{"compound": "CaGa2S4", "space_group": "Cccm", "system": "at 600 K", "method": "r²SCAN", "lattice thermal conductivity κ_L of an individual 100 nm crystallite along the a axis [W/m·K]": 2.2, "lattice thermal conductivity along the b axis within a single 100 nm grain [W/m·K]": 0.90, "lattice thermal conductivity along the c axis within a single 100 nm grain [W/m·K]": 0.85}
{"compound": "Ba2HoTaO6", "space_group": "I4/m", "system": "at 300 K", "method": "r²SCAN", "lattice thermal conductivity κ_L of an individual 100 nm crystallite along the a axis [W/m·K]": 2.2, "lattice thermal conductivity along the b axis within a single 100 nm grain [W/m·K]": 2.2, "lattice thermal conductivity along the c axis within a single 100 nm grain [W/m·K]": 2.3}
{"compound": "TlCuAsO4", "space_group": "C2/c", "system": "at 300 K", "method": "r²SCAN", "lattice thermal conductivity κ_L of an individual 100 nm crystallite along the a axis [W/m·K]": 0.96, "lattice thermal conductivity along the b axis within a single 100 nm grain [W/m·K]": 1.3, "lattice thermal conductivity along the c axis within a single 100 nm grain [W/m·K]": 0.55}
{"compound": "LiNbO3-type ZnPbO₃", "system": "at a temperature of 300 K", "method": "r²SCAN", "lattice thermal conductivity κ_L of an individual 100 nm crystallite along the a axis [W/m·K]": 3.5, "lattice thermal conductivity along the b axis within a single 100 nm grain [W/m·K]": 3.5, "lattice thermal conductivity along the c axis within a single 100 nm grain [W/m·K]": 3.5}
{"compound": "orthorhombic BaMgS₂ (barium magnesium sulfide)", "space_group": "Pmmn, no. 59", "system": "at a temperature of 600 K", "method": "r2SCAN+rVV10", "lattice thermal conductivity κ_L of an individual 100 nm crystallite along the a axis [W/m·K]": 1.4, "lattice thermal conductivity along the b axis within a single 100 nm grain [W/m·K]": 2.1, "lattice thermal conductivity along the c axis within a single 100 nm grain [W/m·K]": 0.86}
{"compound": "rhombohedral AgPS₂", "space_group": "R3̄, no. 148", "system": "at a temperature of 300 K", "method": "r²SCAN", "lattice thermal conductivity κ_L of an individual 100 nm crystallite along the a axis [W/m·K]": 0.69, "lattice thermal conductivity along the b axis within a single 100 nm grain [W/m·K]": 0.69, "lattice thermal conductivity along the c axis within a single 100 nm grain [W/m·K]": 0.40}
{"compound": "hexagonal ordered BaTe₀.₅S₀.₅", "space_group": "P6₃/mmc, no. 194", "system": "at a temperature of 300 K", "method": "r2SCAN+rVV10", "lattice thermal conductivity κ_L of an individual 100 nm crystallite along the a axis [W/m·K]": 1.8, "lattice thermal conductivity along the b axis within a single 100 nm grain [W/m·K]": 1.8, "lattice thermal conductivity along the c axis within a single 100 nm grain [W/m·K]": 1.9}
{"compound": "trigonal Mg₂Mn₂Ta₂O₉ (magnesium manganese tantalum oxide)", "space_group": "P3̄c1, no. 165", "system": "at a temperature of 300 K", "method": "r2SCAN+U", "lattice thermal conductivity κ_L of an individual 100 nm crystallite along the a axis [W/m·K]": 3.7, "lattice thermal conductivity along the b axis within a single 100 nm grain [W/m·K]": 3.7, "lattice thermal conductivity along the c axis within a single 100 nm grain [W/m·K]": 3.1}
{"compound": "monoclinic LaYO₄", "space_group": "Cm, no. 8", "system": "at a temperature of 300 K", "method": "r²SCAN", "lattice thermal conductivity κ_L of an individual 100 nm crystallite along the a axis [W/m·K]": 6.5, "lattice thermal conductivity along the b axis within a single 100 nm grain [W/m·K]": 5.8, "lattice thermal conductivity along the c axis within a single 100 nm grain [W/m·K]": 4.2}
{"compound": "SrUO4", "space_group": "R-3m", "system": "at 600 K", "method": "r²SCAN", "lattice thermal conductivity κ_L of an individual 100 nm crystallite along the a axis [W/m·K]": 3.6, "lattice thermal conductivity along the b axis within a single 100 nm grain [W/m·K]": 3.6, "lattice thermal conductivity along the c axis within a single 100 nm grain [W/m·K]": 3.4}
{"compound": "triclinic LuV₂O₆ (lutetium vanadium oxide)", "space_group": "P1̄, no. 2", "system": "at a temperature of 600 K", "method": "r2SCAN+U", "lattice thermal conductivity κ_L of an individual 100 nm crystallite along the a axis [W/m·K]": 2.0, "lattice thermal conductivity along the b axis within a single 100 nm grain [W/m·K]": 1.9, "lattice thermal conductivity along the c axis within a single 100 nm grain [W/m·K]": 2.7}
{"compound": "monoclinic In₂Se₅ (indium selenide)", "space_group": "Cc, no. 9", "system": "at a temperature of 300 K", "method": "r2SCAN+rVV10", "lattice thermal conductivity κ_L of an individual 100 nm crystallite along the a axis [W/m·K]": 1.7, "lattice thermal conductivity along the b axis within a single 100 nm grain [W/m·K]": 0.51, "lattice thermal conductivity along the c axis within a single 100 nm grain [W/m·K]": 0.36}
{"compound": "monoclinic Zn₂MnP₂O₈", "space_group": "P2₁/c, no. 14", "system": "at a temperature of 600 K", "method": "r2SCAN+U", "lattice thermal conductivity κ_L of an individual 100 nm crystallite along the a axis [W/m·K]": 1.3, "lattice thermal conductivity along the b axis within a single 100 nm grain [W/m·K]": 1.1, "lattice thermal conductivity along the c axis within a single 100 nm grain [W/m·K]": 1.3}
{"compound": "monoclinic MnZrSe₄ (manganese zirconium selenide)", "space_group": "C2/m, no. 12", "system": "at a temperature of 300 K", "method": "r2SCAN+rVV10", "remark": "metallic, and in good metals electrons carry most of the heat; the lattice part leaves out scattering by electrons, so may be too high", "lattice thermal conductivity κ_L of an individual 100 nm crystallite along the a axis [W/m·K]": 1.1, "lattice thermal conductivity along the b axis within a single 100 nm grain [W/m·K]": 5.0, "lattice thermal conductivity along the c axis within a single 100 nm grain [W/m·K]": 2.8}
{"compound": "tetragonal americium(III) oxybromide", "space_group": "P4/nmm, no. 129", "system": "at a temperature of 300 K", "method": "r2SCAN+rVV10", "lattice thermal conductivity κ_L of an individual 100 nm crystallite along the a axis [W/m·K]": 5.6, "lattice thermal conductivity along the b axis within a single 100 nm grain [W/m·K]": 5.6, "lattice thermal conductivity along the c axis within a single 100 nm grain [W/m·K]": 0.67}
{"compound": "trigonal SnB₂O₃F₂", "space_group": "P31m, no. 157", "system": "at a temperature of 300 K", "method": "r2SCAN+rVV10", "lattice thermal conductivity κ_L of an individual 100 nm crystallite along the a axis [W/m·K]": 8.5, "lattice thermal conductivity along the b axis within a single 100 nm grain [W/m·K]": 8.5, "lattice thermal conductivity along the c axis within a single 100 nm grain [W/m·K]": 2.0}